Calculated properties

| Crystal | Symmetry | Functional | Result |
|---|---|---|---|
| TiFe4Si3 | P4/mmm | DFT-r2SCAN | electron density-of-states effective mass 9.1 m₀; N_C (300 K) 6.9e+20 cm⁻³; E_CB2 − E_CB1 0.00 eV; valence-band hole effective mass 0.27 m₀; hole density-of-states effective mass 0.57 m₀; N_v at 300 K 1.1e+19 cm⁻³ |
| LiYRuH6 | F-43m | DFT-r2SCAN | electron density-of-states effective mass 1.4 m₀; N_C (300 K) 4.1e+19 cm⁻³; E_CB2 − E_CB1 1.58 eV; valence-band hole effective mass 13 m₀; hole density-of-states effective mass 35 m₀; N_v at 300 K 5.2e+21 cm⁻³ |
| KBiO2 | C2/c | DFT-r2SCAN | electron density-of-states effective mass 0.69 m₀; N_C (300 K) 1.4e+19 cm⁻³; E_CB2 − E_CB1 1.54 eV; valence-band hole effective mass 1.3 m₀; hole density-of-states effective mass 1.7 m₀; N_v at 300 K 5.4e+19 cm⁻³ |
| RbZnScF6 | Imma | DFT-r2SCAN | electron density-of-states effective mass 0.58 m₀; N_C (300 K) 1.1e+19 cm⁻³; E_CB2 − E_CB1 0.29 eV; valence-band hole effective mass 3.6 m₀; hole density-of-states effective mass 6.8 m₀; N_v at 300 K 4.4e+20 cm⁻³ |
| HgNiF6 | R-3 | r2SCAN+U | electron density-of-states effective mass 8.8 m₀; N_C (300 K) 6.5e+20 cm⁻³; E_CB2 − E_CB1 0.30 eV; valence-band hole effective mass 5.2 m₀; hole density-of-states effective mass 10 m₀; N_v at 300 K 8.5e+20 cm⁻³ |
| K2Ni(SeO4)2·6H2O | P21/c | r2SCAN+U | electron density-of-states effective mass 0.55 m₀; N_C (300 K) 1e+19 cm⁻³; energy separation to the next conduction band of the same spin 0.50 eV; ΔE from CBM to opposite-spin CBM 0.01 eV; valence-band hole effective mass 9.0 m₀; hole density-of-states effective mass 5.8 m₀ |
| LiSrPuCl6 | P-31c | r2SCAN+rVV10 | electron density-of-states effective mass 20 m₀; N_C (300 K) 2.2e+21 cm⁻³; energy separation to the next conduction band of the same spin 0.00 eV; ΔE from CBM to opposite-spin CBM 1.63 eV; hole density-of-states effective mass 26 m₀; N_v at 300 K 3.3e+21 cm⁻³ |
| CaSi(BO3)2 | R-3 | DFT-r2SCAN | electron density-of-states effective mass 2.2 m₀; N_C (300 K) 8e+19 cm⁻³; E_CB2 − E_CB1 0.79 eV; valence-band hole effective mass 4.1 m₀; hole density-of-states effective mass 15 m₀; N_v at 300 K 1.5e+21 cm⁻³ |